Simulation summary

Formula; Space group; Theory; Result
Sr2Cu2S3; C2/m; r²SCAN; "1D u_rms(Sr) at 0 K 0.043 angstrom; 1D u_rms(Cu) at 0 K 0.053 angstrom; 1D u_rms(S) at 0 K 0.053 angstrom"
Ba(OH)2·H2O; Pmc2_1; r2SCAN+rVV10; "1D u_rms(Ba) at 0 K 0.039 angstrom; 1D u_rms(O) at 0 K 0.074 angstrom; 1D u_rms(H) at 0 K 0.141 angstrom"
LiCa2SiN3; P2_1/c; r²SCAN; "1D u_rms(Li) at 0 K 0.083 angstrom; 1D u_rms(Ca) at 0 K 0.049 angstrom; 1D u_rms(Si) at 0 K 0.042 angstrom; 1D u_rms(N) at 0 K 0.058 angstrom"
Cu2SiSe3; Cmc2_1; r²SCAN; "1D u_rms(Cu) at 0 K 0.053 angstrom; 1D u_rms(Si) at 0 K 0.049 angstrom; 1D u_rms(Se) at 0 K 0.042 angstrom"
filled skutterudite SrFe4Sb12; -; r²SCAN; "1D u_rms(Sr) at 0 K 0.047 angstrom; 1D u_rms(Fe) at 0 K 0.039 angstrom; 1D u_rms(Sb) at 0 K 0.036 angstrom"
Mg2SnO4; P4122; r²SCAN; "1D u_rms(Mg) at 0 K 0.049 angstrom; 1D u_rms(Sn) at 0 K 0.030 angstrom; 1D u_rms(O) at 0 K 0.052 angstrom"
Bi2MnS4; Fd-3m; r2SCAN+rVV10; "1D u_rms(Bi) at 0 K 0.039 angstrom; 1D u_rms(Mn) at 0 K 0.050 angstrom; 1D u_rms(S) at 0 K 0.056 angstrom"
CsTi2Cl7; P21/m; r2SCAN+U+rVV10; "1D u_rms(Cs) at 0 K 0.052 angstrom; 1D u_rms(Ti) at 0 K 0.050 angstrom; 1D u_rms(Cl) at 0 K 0.062 angstrom"